{"formula": "CoPt3Hf4", "sg": "Pm, no. 6", "xc": "PBEsol", "cell volume [Å³]": 141.0, "number of formula units Z": 1, "volume per atom [Å³]": 17.62}
{"formula": "ReTaS2Se2", "sg": "R3m, no. 160", "xc": "optB88-vdW", "cell volume (hexagonal axes) [Å³]": 361.5, "number of atoms in the cell": 18}
{"formula": "AlYO3", "sg": "R-3c, no. 167", "xc": "r2SCAN", "cell volume (hexagonal axes) [Å³]": 302.8, "number of atoms in the cell": 30, "volume per atom [Å³]": 10.09}
{"formula": "CsCdI3", "sg": "Pm-3m", "xc": "r2SCAN", "cell volume (5 atoms) [Å³]": 213.8, "volume per atom [Å³]": 42.75}
{"formula": "GaIn2Ni9N3", "sg": "P-3m1, no. 164", "xc": "PET-OMat-S (machine-learned potential)", "cell volume [Å³]": 169.3, "number of formula units Z": 1}
{"formula": "TiFeO3", "sg": "P-1, no. 2", "xc": "r2SCAN+U+rVV10", "cell volume (10 atoms) [Å³]": 105.3}
{"formula": "GaSc2N3", "sg": "I4/mmm, no. 139", "xc": "PET-OMAD-S (machine-learned potential)", "cell volume (Z = 2) [Å³]": 127.9}
{"formula": "Al2ZnCuAu2Hf2", "sg": "P-4m2, no. 115", "xc": "GAM", "cell volume (Z = 1) [Å³]": 137.5}
{"formula": "Sn2Zn7MgPb2O8", "sg": "P1, no. 1", "xc": "r2SCAN+rVV10", "cell volume (20 atoms) [Å³]": 305.6, "volume per atom [Å³]": 15.28}
{"formula": "WOF4", "sg": "P-1", "xc": "PBE+D3", "remark": "D3 may have made this false", "cell volume [Å³]": 371.5, "number of formula units Z": 4}
{"formula": "MoAs", "sg": "I41md", "xc": "rev-vdW-DF2", "cell volume [Å³]": 132.9, "number of formula units Z": 4}
{"formula": "CdI2-type SiS2", "xc": "LDA", "cell volume (Z = 1) [Å³]": 52.17}